Cd1 Se2 Zn1 (#8) by r²SCAN → mean distance from Zn to its 4 nearest neighbours 2.481 Å